Calculated properties

Calculations on ordered ZrCuSn₀.₅Si₀.₅P (#115) with HSE06 hybrid DFT yield a density of states within about 0.4 eV of the Fermi level of 0.139 states/eV per atom.